Calculated properties

At the r²SCAN+rVV10 level, Ag5MnCl12 [C2/m] shows a net moment per formula unit of 0.00 μB.
According to r2SCAN, EuNi2As2 [I4/mmm] (remark: other calculations of this phase find no net moment) has a net moment per formula unit of 6.86 μB.
At the r2SCAN level, CaFe2OS2 [Pmmn] shows a net moment per formula unit of 0.00 μB.
According to PBEsol, KIn2TiCl6 [R3] (remark: another spin order may be lower) has a net moment per formula unit of 1.0 μB.
At the LDA level, InCrBr3 [P21/c] (remark: other calculations of this phase find no net moment) shows a net moment per formula unit of 4.0 μB.
At the r²SCAN+rVV10 level, anti-PbCl2-type Rb2S shows a net moment per formula unit of 0.00 μB.
According to r2SCAN, Li6OsO6 [R-3] has a net moment per formula unit of 0.00 μB.
According to r2SCAN, RbLiMg5Zn2Te8 [C2] has a net moment per formula unit of 0.00 μB.